DFT results

tetragonal La₂NiPt₄Sb₃ (P4̄m2) by r2SCAN → Ni magnetic moment 0.79 μ_B
trigonal Zr₂Co₃CuAl₂ (P3m1) by r2SCAN → plasma energy 2.22 eV, √⟨v_F²⟩ 2.29 ×10⁵ m/s, ρ_0 × λ 24.5 ×10⁻¹⁶ Ω m², ω_p,min 1.65 eV, largest principal value of ω_p 2.45 eV, product of bulk resistivity and mean free path (ρ_0λ) along the optimal axis 19.9 ×10⁻¹⁶ Ω m²
cubic MnRh₅S₈ (F4̄3m) by r2SCAN shifted to the HSE06 gap → direct-transition absorption coefficient α(589 nm) 47 per μm, ideal PCE at 0.5 μm absorber thickness (direct transitions only) 26.8 %
orthorhombic ScNi₆In₆ (Immm) by r2SCAN → G-modulus 56.0 GPa, Young's modulus 146 GPa, Poisson ratio 0.30, crystallographic density D_x 8.67 g/cm³, bulk modulus (K) 124 GPa, universal elastic anisotropy (A_U) 0.32